Calculated properties

| Formula | Symmetry | Functional | Result |
|---|---|---|---|
| Cr1 Cs2 F6 Tl1 | Fm-3m | r2SCAN+U | unsigned on-site spin magnetic moment (Cr, w/ SOC) 2.42 μ_B |
| Ge1 Hf1 Na2 Se4 | P2/m | r2SCAN meta-GGA | average Bader volume of Na 9.6 Å3; average Bader volume of Hf 13.6 Å3; average Bader volume of Ge 17.4 Å3; average Bader volume of Se 34.3 Å3 |